DFT results

Q: What does MEAM (force field) give for CrFeNi8 (space group P4/n) (2 + 2 superlattice)?
A: The arithmetic mean of the Voigt and Reuss shear moduli is 76.18 GPa, the Young's modulus (Voigt–Reuss–Hill average) is 200.8 GPa, the Poisson's ratio νH in the Hill approximation is 0.318, the longitudinal wave speed cL in a polycrystal is 5.758 km/s, the transverse sound velocity vt of the polycrystalline aggregate is 2.975 km/s and the θD^el is 444.0 K.

Q: What does GGA-PBEsol give for Rb2KNb3O9 (space group P3m1)?
A: The arithmetic mean of the Voigt and Reuss shear moduli is 36.39 GPa, the Young's modulus (Voigt–Reuss–Hill average) is 98.59 GPa, the C11 is 218.3 GPa, the C12 is 78.84 GPa, the C13 is 51.25 GPa and the C33 is 218.8 GPa.